Calculated properties

When Sn3TeSeS [P21/m] is calculated with r2SCAN + spin-orbit coupling, the electronic band gap at the r2SCAN+SOC level is 0.36 eV.

We ran r2SCAN+SOC on NaCaLaF6 [P3] (-3% biaxial (0001) strain at constant perpendicular cell length) and found that its calculated smallest valence-to-conduction band gap at the same k-point is 7.581 eV.

We ran r2SCAN meta-GGA on BaY2TiN4 [Cmcm] and found that its average Bader volume of Ba is 23.9 Å3, its average Bader volume of Y is 13.5 Å3, its average Bader volume of Ti is 8.4 Å3 and its average Bader volume of N is 17.1 Å3.

We ran r2SCAN meta-GGA on CaZrTeO6 [P312] and found that its C11 is 239 GPa, its C12 is 121 GPa, its C13 is 54.5 GPa, its C33 is 105 GPa, its C44 is 42.0 GPa and its C15 is -8.1 GPa.

When ordered Hf0.5Ti1.5Sn [P-3m1] is calculated with MS-B86bl, the ΔEf is -0.35 eV per atom.

We ran r2SCAN meta-GGA on Mg2MnIn3S8 [C2/m] and found that its magnetization M is 0.29 μB per atom.

We ran r2SCAN meta-GGA on MgIr4Zn8 [I4/mmm] and found that its average Bader volume of Mg is 6.6 Å3, its average Bader volume of Ir is 21.2 Å3 and its average Bader volume of Zn is 13.7 Å3.

When MgCd2Hg2Se5 [I-4m2] (under biaxial strain of +1.6% in the (001) plane) is calculated with HSE06 hybrid DFT, the calculated band-gap energy is 0.97 eV.

When Zr2NiSb [Amm2] is calculated with HSE06 hybrid DFT (remark: without LO-TO splitting), the ω_max(Γ) is 239 cm-1.

When Ce on Ga's site in ZnInGaO4 [R3m] is calculated with DD-RSH-CAM (remark: further charges may be stable), the luminescence band width at 300 K for capture of a hole by the defect with charge 0 is 0.75 eV.

We ran HSE06 hybrid DFT on Ca(i) diffusion in tetragonal SrTiO3 (+2 charge state) (remark: this method missed its lab check) and found that its migration energy Em for 3D transport is 1.32 eV.

When Cs2SnS3 [C2/m] is calculated with r2SCAN+rVV10, the Cs rms displacement from equilibrium along a, ⟨u_a²⟩^(1/2), at 298 K is 0.193 Å, the rms vibrational amplitude of Cs in the b direction at 298 K is 0.187 Å, the rms displacement of Cs along c at 298 K is 0.173 Å, the Sn rms displacement from equilibrium along a, ⟨u_a²⟩^(1/2), at 298 K is 0.152 Å, the rms vibrational amplitude of Sn in the b direction at 298 K is 0.148 Å and the rms displacement of Sn along c at 298 K is 0.134 Å.

When electrons in Na2Te [Fm-3m] is calculated with r2SCAN + spin-orbit coupling, the Seebeck coefficient at 300 K and a carrier concentration of 1e+18 cm⁻³ is -311 uV/K, the Seebeck coefficient at 300 K and a carrier concentration of 1e+19 cm⁻³ is -134 uV/K and the Seebeck coefficient at 300 K and a carrier concentration of 1e+20 cm⁻³ is -36 uV/K.

When MnF3 [C2/c] is calculated with HSE06 hybrid DFT, the calculated smallest direct gap is 2.38 eV.

When BiSnSe3 [P21/m] is calculated with r2SCAN+rVV10, the C44 is 17.1 GPa, the C55 is 13.8 GPa, the C66 is 9.5 GPa, the C15 is 5.4 GPa, the C25 is 2.4 GPa and the C35 is 7.5 GPa.

When BaCaMg2Ge2 [P-3m1] is calculated with r2SCAN meta-GGA, the rms displacement of Ba along c at 298 K is 0.106 Å, the √⟨u_⊥c²⟩ of Ba at 298 K is 0.121 Å, the rms displacement of Ca along c at 298 K is 0.115 Å, the √⟨u_⊥c²⟩ of Ca at 298 K is 0.131 Å, the rms displacement of Mg along c at 298 K is 0.192 Å and the √⟨u_⊥c²⟩ of Mg at 298 K is 0.104 Å.

We ran r2SCAN+rVV10 on Ag(111) on Ta3N5(110) (pseudobrookite structure) and found that its interfacial distance is 2.10 Å.

When Y5Zn2Sn [I4/mcm] is calculated with r2SCAN meta-GGA, the number of electrons outside the atoms per formula unit is 0.29.

When Cs2Rb6TeSe3 [Fmm2] is calculated with SevenNet-0 (machine-learned potential), the GH is 4.92 GPa, the Young's modulus E in the Hill approximation is 13.06 GPa, the maximum phonon frequency at Γ (simulation cell) is 82.55 cm-1, the enthalpy of mixing ΔH_mix from the P-4m2 end members CsRb3Te2 and CsRb3Se2 is 5.590 meV per atom, the Poisson's ratio (Voigt–Reuss–Hill average) is 0.327 and the vL (polycrystal) is 2.427 km/s.

We ran r2SCAN meta-GGA on Sr2Zn4Sn3Ge [P-4m2] and found that its Zn–Sn nearest-neighbor distance is 2.63 Å, its Zn–Ge nearest-neighbor distance is 2.71 Å and its Sr–Sn nearest-neighbor distance is 3.49 Å.

When DyZnPO [R-3m] (at 300 K) is calculated with r2SCAN meta-GGA, the 50% thermal conductivity accumulation frequency is 53 cm-1 and the 90% thermal conductivity accumulation frequency is 121 cm-1.

We ran r2SCAN shifted to the HSE06 gap on BaRhNbO6 [C2] and found that its long-wavelength index of refraction is 2.32, its optical dielectric constant is 5.40, its index of refraction at 589 nm is 2.39, its optical anisotropy Δn in the long-wavelength limit is 0.323, its 589 nm birefringence is 0.723 and its threshold energy for direct absorption of 1 per micrometer is 1.92 eV.

We ran PBE0 on the Al(La) defect in hexagonal La2O3 [P-3m1] and found that its charge-state transition level (+/0) referenced to the VBM is 1.10 eV and its charge-state transition level (0/-) referenced to the VBM is 5.23 eV.

When Pd8SbP2 [C2/m] is calculated with r2SCAN meta-GGA, the ε2^inter(0.5 eV) is 62, the ε2^inter(0.75 eV) is 46, the ε2^inter(1 eV) is 32, the ε2^inter(1.25 eV) is 28, the ε2^inter(1.5 eV) is 26 and the ε2^inter(2 eV) is 16.